Calculated properties

thulium platinum silicide (TmPt2Si) (space group Pnma) by DFT-r2SCAN -> median phonon energy weighted by contribution to the resistivity at 77 K 8.9 meV
CuPtGe2O7 (space group C2/m) by r2SCAN+U -> maximum local moment m_max 0.61 μ_B, magnetization 0.00 T, energy of the lowest non-ferromagnetic order relative to the ferromagnetic state -45.4 meV per magnetic atom